DFT results

Fe4VGe (C2/m) / r²SCAN / E_hull: 82 meV atom⁻¹ / atomisation energy per atom: 4.60 eV/atom / density of states at the Fermi energy: 0.62 per eV per atom / unrenormalized Sommerfeld coefficient γ0: 8.76 mJ/(mol K²) / volumetric mass density: 7.83 g/cm³
Mo8W2Sc (C2/m) / r²SCAN / E_hull: 18 meV atom⁻¹ / atomisation energy per atom: 5.89 eV/atom / density of states at the Fermi energy: 0.50 per eV per atom / unrenormalized Sommerfeld coefficient γ0: 13.1 mJ/(mol K²) / volumetric mass density: 11.13 g/cm³ / formation energy per atom including spin-orbit coupling: 0.020 eV/atom
In2NbTi (P4/mmm) / r²SCAN / E_hull: 33 meV atom⁻¹ / atomisation energy per atom: 4.15 eV/atom / density of states at the Fermi energy: 0.49 per eV per atom / unrenormalized Sommerfeld coefficient γ0: 4.64 mJ/(mol K²) / volumetric mass density: 8.01 g/cm³
GaAuCu2Te4 (I-42m) / r2SCAN+rVV10 / E_hull: 46 meV atom⁻¹ / atomisation energy per atom: 3.29 eV/atom / density of states at the Fermi energy: 0.60 per eV per atom / unrenormalized Sommerfeld coefficient γ0: 11.20 mJ/(mol K²) / volumetric mass density: 6.99 g/cm³ / formation energy per atom including spin-orbit coupling: -0.150 eV/atom
Ca6SrBa12 (R-3) / r²SCAN / E_hull: 46 meV atom⁻¹ / atomisation energy per atom: 2.00 eV/atom / density of states at the Fermi energy: 1.03 per eV per atom / unrenormalized Sommerfeld coefficient γ0: 46.0 mJ/(mol K²) / volumetric mass density: 2.87 g/cm³
Sn2La6NF (Fm-3m) / r2SCAN+rVV10 / E_hull: 43 meV atom⁻¹ / atomisation energy per atom: 5.19 eV/atom / density of states at the Fermi energy: 0.91 per eV per atom / unrenormalized Sommerfeld coefficient γ0: 21.5 mJ/(mol K²) / volumetric mass density: 7.01 g/cm³ / formation energy per atom including spin-orbit coupling: -1.388 eV/atom
BiPd8P2 (C2/m) / r²SCAN / E_hull: 18 meV atom⁻¹ / atomisation energy per atom: 4.23 eV/atom / density of states at the Fermi energy: 0.38 per eV per atom / unrenormalized Sommerfeld coefficient γ0: 9.9 mJ/(mol K²) / volumetric mass density: 10.72 g/cm³ / formation energy per atom including spin-orbit coupling: -0.408 eV/atom
YbCaAsBr (R3m) / r2SCAN+rVV10 / E_hull: 29 meV atom⁻¹ / atomisation energy per atom: 4.02 eV/atom / density of states at the Fermi energy: 0.37 per eV per atom / unrenormalized Sommerfeld coefficient γ0: 3.52 mJ/(mol K²) / volumetric mass density: 5.70 g/cm³ / formation energy per atom including spin-orbit coupling: -1.750 eV/atom
Pt4HfLa2Si3 (P-4m2) / r²SCAN / E_hull: 67 meV atom⁻¹ / atomisation energy per atom: 6.24 eV/atom / density of states at the Fermi energy: 0.55 per eV per atom / unrenormalized Sommerfeld coefficient γ0: 13.0 mJ/(mol K²) / volumetric mass density: 11.36 g/cm³ / formation energy per atom including spin-orbit coupling: -1.142 eV/atom
Sc4Ru2PdCu (R-3m) / r²SCAN / E_hull: 27 meV atom⁻¹ / atomisation energy per atom: 5.23 eV/atom / density of states at the Fermi energy: 0.44 per eV per atom / unrenormalized Sommerfeld coefficient γ0: 8.40 mJ/(mol K²) / volumetric mass density: 6.86 g/cm³
In5Ru2La4 (P2/m) / r²SCAN / E_hull: 114 meV atom⁻¹ / atomisation energy per atom: 4.13 eV/atom / density of states at the Fermi energy: 0.67 per eV per atom / unrenormalized Sommerfeld coefficient γ0: 17.3 mJ/(mol K²) / volumetric mass density: 7.37 g/cm³
In2Mg15La2 (R-3m) / r²SCAN / E_hull: 27 meV atom⁻¹ / atomisation energy per atom: 2.16 eV/atom / density of states at the Fermi energy: 0.30 per eV per atom / unrenormalized Sommerfeld coefficient γ0: 13.5 mJ/(mol K²) / volumetric mass density: 3.11 g/cm³
Al6Ga8Ag (P-3) / r²SCAN / E_hull: 122 meV atom⁻¹ / atomisation energy per atom: 3.03 eV/atom / density of states at the Fermi energy: 0.30 per eV per atom / unrenormalized Sommerfeld coefficient γ0: 10.6 mJ/(mol K²) / volumetric mass density: 5.06 g/cm³
La2Pt3ZnAl4 (P-4m2) / r²SCAN / E_hull: 17 meV atom⁻¹ / atomisation energy per atom: 5.11 eV/atom / density of states at the Fermi energy: 0.70 per eV per atom / unrenormalized Sommerfeld coefficient γ0: 16.6 mJ/(mol K²) / volumetric mass density: 8.76 g/cm³ / formation energy per atom including spin-orbit coupling: -1.025 eV/atom
Zn4Mg6La (P-6m2) / r²SCAN / E_hull: 13 meV atom⁻¹ / atomisation energy per atom: 2.01 eV/atom / density of states at the Fermi energy: 0.26 per eV per atom / unrenormalized Sommerfeld coefficient γ0: 6.8 mJ/(mol K²) / volumetric mass density: 4.02 g/cm³
Rh2CrO6 (P42/mnm) / r²SCAN / E_hull: 0.0 meV atom⁻¹ / atomisation energy per atom: 4.86 eV/atom / density of states at the Fermi energy: 0.24 per eV per atom / unrenormalized Sommerfeld coefficient γ0: 5.04 mJ/(mol K²) / volumetric mass density: 6.48 g/cm³
Ti4AuC2Bi (P-6m2) / r²SCAN / E_hull: 77 meV atom⁻¹ / atomisation energy per atom: 5.60 eV/atom / density of states at the Fermi energy: 0.60 per eV per atom / unrenormalized Sommerfeld coefficient γ0: 11.28 mJ/(mol K²) / volumetric mass density: 8.69 g/cm³ / formation energy per atom including spin-orbit coupling: -0.640 eV/atom
Al5CuNi6 (Immm) / r²SCAN / E_hull: 7 meV atom⁻¹ / atomisation energy per atom: 4.72 eV/atom / density of states at the Fermi energy: 0.47 per eV per atom / unrenormalized Sommerfeld coefficient γ0: 13.2 mJ/(mol K²) / volumetric mass density: 6.58 g/cm³
VMgEu2O6 (C2/m) / r²SCAN / E_hull: 39 meV atom⁻¹ / atomisation energy per atom: 5.86 eV/atom / density of states at the Fermi energy: 0.94 per eV per atom / unrenormalized Sommerfeld coefficient γ0: 22.2 mJ/(mol K²) / volumetric mass density: 6.94 g/cm³
BaCu3Rh4O12 (Im-3) / r²SCAN / E_hull: 40 meV atom⁻¹ / atomisation energy per atom: 4.57 eV/atom / density of states at the Fermi energy: 0.49 per eV per atom / unrenormalized Sommerfeld coefficient γ0: 23.0 mJ/(mol K²) / volumetric mass density: 7.45 g/cm³
Zn15Rh2La2 (R-3m) / r²SCAN / E_hull: 28 meV atom⁻¹ / atomisation energy per atom: 2.51 eV/atom / density of states at the Fermi energy: 0.35 per eV per atom / unrenormalized Sommerfeld coefficient γ0: 15.8 mJ/(mol K²) / volumetric mass density: 7.92 g/cm³
TbFe4Al8 (I4/mmm) / r²SCAN / E_hull: 0.0 meV atom⁻¹ / density of states at the Fermi energy: 0.48 per eV per atom / unrenormalized Sommerfeld coefficient γ0: 14.7 mJ/(mol K²) / volumetric mass density: 5.23 g/cm³ / total magnetic moment without the 4f contribution: 7.07 μB per formula unit
InAu6Pd (Amm2) / r²SCAN / E_hull: 22 meV atom⁻¹ / atomisation energy per atom: 3.51 eV/atom / density of states at the Fermi energy: 0.33 per eV per atom / unrenormalized Sommerfeld coefficient γ0: 6.16 mJ/(mol K²) / volumetric mass density: 16.61 g/cm³ / formation energy per atom including spin-orbit coupling: -0.136 eV/atom
Bi2FeY6 (P-62m) / r2SCAN+rVV10 / E_hull: 15 meV atom⁻¹ / atomisation energy per atom: 4.53 eV/atom / density of states at the Fermi energy: 0.63 per eV per atom / unrenormalized Sommerfeld coefficient γ0: 13.32 mJ/(mol K²) / volumetric mass density: 6.61 g/cm³ / formation energy per atom including spin-orbit coupling: -0.501 eV/atom